Simulation summary

We ran r2SCAN on Sc6WN8 (space group Fm-3m) and found that its theoretical E_g^dir is 0.73 eV. When Na2AuNpO6 (space group C2/m) is calculated with HSE06, the theoretical E_g^dir is 2.21 eV, the theoretical band gap in the presence of spin-orbit coupling is 2.08 eV and the theoretical direct band gap with SOC is 2.12 eV. We ran HSE06 on TiW2MnFe5Al3 (space group I-4m2) and found that its theoretical E_g^dir is 1.12 eV and its theoretical band gap in the presence of spin-orbit coupling is 0.78 eV. When B5C2N5 (space group Pmma) is calculated with HSE06, the theoretical E_g^dir is 1.87 eV. We ran HSE06 on Ba2CuO3 (space group Immm) and found that its theoretical E_g^dir is 3.10 eV. We ran GW (G0W0@r2SCAN) on δ-tungsten trioxide and found that its theoretical E_g^dir is 3.21 eV, its QP weight at the VBM is 0.73, its quasi-particle pole strength at the conduction band bottom is 0.79, its theoretical band gap in the presence of spin-orbit coupling is 3.16 eV and its theoretical direct band gap with SOC is 3.16 eV. Experimentally, it has a band gap of 2.6 eV (δ (triclinic), before transition to ε phase near -40 C). When Fr2HCl (space group R-3m) is calculated with r2SCAN+rVV10, the theoretical E_g^dir is 3.29 eV, the theoretical band gap in the presence of spin-orbit coupling is 3.03 eV and the theoretical direct band gap with SOC is 3.27 eV. When RbGa3O5 (space group P2_12_12_1) is calculated with HSE06, the theoretical E_g^dir is 4.17 eV and the theoretical band gap in the presence of spin-orbit coupling is 4.17 eV. We ran r2SCAN+rVV10 on HgP2 (space group P6_3/mmc) and found that its theoretical E_g^dir is 0.47 eV and its theoretical band gap in the presence of spin-orbit coupling is 0.35 eV. We ran r2SCAN+U on K5FeO4 (space group Pbca) and found that its theoretical E_g^dir is 2.48 eV. We ran HSE06 on RbPrTe4 (space group P4/nbm) (remark: 4f levels left out) and found that its theoretical E_g^dir is 1.57 eV, its theoretical band gap in the presence of spin-orbit coupling is 0.76 eV and its theoretical direct band gap with SOC is 1.51 eV. When Ag6SiO4(SeO4) (space group I4_1/amd) is calculated with HSE06, the theoretical E_g^dir is 0.81 eV, the theoretical band gap in the presence of spin-orbit coupling is 0.81 eV and the theoretical direct band gap with SOC is 0.81 eV.